{"compound": "N4 Sc2 Zr3", "space_group": "#164", "method": "PBEsol", "remark": "the magnetic order is undecided", "total spin moment [μB per formula unit]": 0.35}
{"compound": "Ir1 Os3", "space_group": "#59", "method": "r²SCAN", "net magnetic moment [μB per formula unit]": 0.00}
{"compound": "As3 Mn2 O12 Pr1", "space_group": "#143", "method": "r²SCAN", "remark": "4f moments left out; the magnetic order is undecided", "magnetic moment [μB/formula unit]": 0.00}
{"compound": "Co3Pt2Pd2Ni", "space_group": "P-4m2", "method": "PBEsol", "remark": "another spin order may be lower", "magnetic moment per formula unit [μB]": 7.76}
{"compound": "YMn2B2", "space_group": "I4/mmm", "method": "PBE", "net moment [μB/formula unit]": 0.00}
{"compound": "szomolnokite (FeSO4·H2O)", "space_group": "C2/c", "method": "optB88-vdW", "remark": "in its own antiferromagnetic order", "total magnetic moment [μB per formula unit]": 0.00}
{"compound": "B2 Fe3", "space_group": "#65", "method": "r²SCAN", "magnetic moment per formula unit [μB]": 7.19}
{"compound": "Cr1 Ge1 Ni1", "space_group": "#194", "method": "PBEsol+SOC", "remark": "not the ground state", "net magnetic moment per formula unit [μB]": 1.87}